tetragonal CdP2, O at the P position (OP), Wyckoff position 8b at (0.02, 0.02, 0.63) | DD-RSH-CAM | charge-state transition level (-1/+1) referenced to the VBM 1.18 eV | charge-state transition level (-1/+1) under the CBM 1.02 eV
trigonal Ba7PbAl16O32 [P3, No. 143] | r²SCAN0 | static dielectric constant ε0 11.5
hexagonal SrIn2P2 [P63/mmc, No. 194] | HSE06 | computed band gap Eg 0.94 eV
orthorhombic HgIn3C2 [Pmma, No. 51] | r2SCAN | RMS Fermi velocity vF,rms 9.00 10⁵ m/s | plasma energy along the a direction 6.49 eV | unscreened plasma frequency along b 6.48 eV | ħω_p,c 0.87 eV
tetragonal RbAl(NH2)4 [P4/n, No. 85] | r²SCAN+rVV10 | shear modulus 13.0 GPa | Young's modulus 32.0 GPa | Poisson coefficient 0.23 | D_calc 2.20 g cm⁻³ | B 19.3 GPa | elastic anisotropy (universal index) 0.53
C10H20Cl2N4Pd [P21/c] | r²SCAN+rVV10 shifted to the HSE06 gap | refractive index at 589 nm in a direction 12° from the a axis 1.65 | refractive index at 40° from [001] at a wavelength of 589 nm 1.78 | real part of the refractive index for E ∥ b at 589 nm 1.84
orthorhombic BaSrMgSe3 [Pnma, No. 62] | r²SCAN+rVV10 | avg. on-site spring constant k of Ba 71 N/m | avg. on-site spring constant k of Sr 58 N/m | avg. on-site spring constant k of Mg 108 N/m | avg. on-site spring constant k of Se 83 N/m
tetragonal NbPd5P [P4/mmm, No. 123] | r2SCAN | 4d orbital population per Nb atom (occupied states) 3.9 | Nb 4d-band center vs. EF (occupied states) -3.44 eV | 4d orbital population per Pd atom (occupied states) 9.1 | Pd 4d-band center vs. EF (occupied states) -4.00 eV | 3p orbital population per P atom (occupied states) 3.6 | P 3p-band center vs. EF (occupied states) -5.46 eV